Calculated properties

Within r2SCAN+rVV10, hexagonal WN(0001) with a cubic C(111) overlayer (remark: this method missed its lab check) is found to have a static relative permittivity of the film normal to the interface of 5.92.
hexagonal Co(0001) with a cubic CaF2(111) overlayer was studied in r2SCAN+rVV10 (remark: this method missed its lab check), where its static relative permittivity of the film normal to the interface equals 6.92.
cubic Ag(110) with a cubic HfO2(110) (distorted by relaxation) overlayer was studied in r2SCAN+rVV10 (remark: it rests on a soft mode; this method missed its lab check), where its static relative permittivity of the film normal to the interface equals 35.5.